Calculated properties

crystal  symmetry  method  remark  highest phonon wavenumber at q = 0 (without LO–TO splitting) [cm-1]
AgCrO3F  C2/m  r²SCAN+rVV10  has imaginary modes; without LO-TO splitting  983